- NH4MnPO4·H2O (Pmn21): r2SCAN+U+rVV10 cell volume V (Z = 2) 242.2 Å³
- Zn5S3TeSe (P1, No. 1): Stillinger-Weber (force field) unit cell volume 222.5 Å³, number of formula units Z 1
- FeB-type TiSi (Pnma): MACE-MPA-0 (machine-learned potential) unit cell volume (Z = 4) 117.8 Å³
- Tl2TeO3 (P21/c): r2SCAN+rVV10 conventional cell volume (24 atoms) 472.1 Å³
- Ni5GeSi (P4/mmm): TM unit cell volume (Z = 1) 79.76 Å³
- Ta15PdAg16O48 (R-3, No. 148): r²SCAN cell volume (hexagonal axes) 2887 Å³, number of formula units Z 3
- In4AlGaPAs5 (Cm): GGA-PBE cell volume V 652.0 Å³, number of formula units Z 2, volume per atom 27.17 Å³
- InMoTaC (P-3m1, No. 164): MACE-MPA-0 (machine-learned potential) cell volume V 122.1 Å³, number of atoms in the cell 8